Computed values

formula, space group, theory, result
orthorhombic V5CrRu6 intermetallic, Cmmm, r2SCAN, mean Bader basin volume (V) 9.2 Å³; mean Bader basin volume (Cr) 10.1 Å³; mean Bader basin volume (Ru) 17.5 Å³
triclinic FeC6H2O4N2·2H2O, P-1, r2SCAN+rVV10, elastic constant (C24) 2.4 GPa; elastic constant (C25) -8.0 GPa; elastic constant (C26) -8.6 GPa; elastic constant (C34) -16.2 GPa; elastic constant (C35) -41.4 GPa; elastic constant (C36) -4.7 GPa
NbN(100)/ML WSSe (S side down), -, r2SCAN+rVV10, unrelaxed work of separation 1.15 J/m²; spacing 2.74 Å; work function of the contact 3.20 eV; change of vacuum level on adding the sheet 0.639 eV
Li2MgRuO4, P2/m, r2SCAN, hole mass (along b) 1.5 m_e; hole mass (along [101]) 2.7 m_e
orthorhombic Cu2SiS3 (310), Cmc21, r2SCAN, surface energy 0.40 J/m2
rhombohedral Sc6InN7 (scandium indium nitride), R-3, r2SCAN, lattice constant a 8.479 Å; lattice constant c 7.854 Å
hexagonal ZrCo5Si3 (zirconium cobalt silicide), P63/m, r2SCAN, magnetisation 0.18 T; spin polarisation at Fermi level 2 %
tetragonal AcCmV2O8, I-4m2, r2SCAN, site moments (Cm) 6.52 μB